Formula  Symmetry  Case  Functional  Magnetic moment [μB/atom]
MnRh5Cu2  I4/mmm  -  r²SCAN  0.00
thallium scandium sulfide (TlScS<sub>2</sub>)  No. 194  -  r²SCAN  0.00
indium carbide (In<sub>3</sub>C<sub>2</sub>)  No. 164  -  r²SCAN  0.00
Cs<sub>2</sub>VPoSe<sub>2</sub>  No. 12  -  r2SCAN+rVV10  0.00
Er<sub>2</sub>B<sub>3</sub>C<sub>2</sub>  No. 65  -  HISS  0.89
strontium chromium sulfide (SrCr<sub>6</sub>S<sub>8</sub>)  No. 148  -  r²SCAN  0.00
calcium aluminum germanide (Ca<sub>3</sub>Al<sub>2</sub>Ge<sub>2</sub>)  No. 71  -  r²SCAN  0.00
Na<sub>3</sub>VSiO<sub>4</sub>(BO<sub>3</sub>)  No. 11  -  r2SCAN+U  0.00
Eu2PtN2  I4/mmm  -  r²SCAN  2.40
sodium tantalum molybdenum oxide (NaTaMoO<sub>6</sub>)  No. 15  -  HSE  0.00
manganese chromium selenide (MnCr<sub>2</sub>Se<sub>4</sub>)  No. 227  -  r²SCAN  1.57
mercury zinc sulfide (HgZn<sub>2</sub>S<sub>3</sub>)  No. 9  -  r2SCAN+rVV10  0.00
Li<sub>3</sub>MgV<sub>4</sub>Co<sub>5</sub>Ge<sub>5</sub>  No. 44  -  r2SCAN+rVV10  0.00
Nb-Co-Zn compound NbCo<sub>2</sub>Zn  No. 225  +2.4% biaxial strain in the (001) plane, other dimensions held  optB88-vdW  0.25
FeCuZn3  P21/m  -  r²SCAN  0.00
sodium gallium molybdenum fluoride (Na<sub>2</sub>GaMoF<sub>8</sub>)  No. 65  -  r2SCAN+U  0.25